First-principles data

## SnGe12Pb3 (Pm)
PET-OMat-S (machine-learned potential) results
volume of the unit cell (Z = 1): 449.4 Å³

## beta-Sn₃N₄
r2SCAN+rVV10 results
cell volume (Z = 2): 231.1 Å³
volume per atom: 16.51 Å³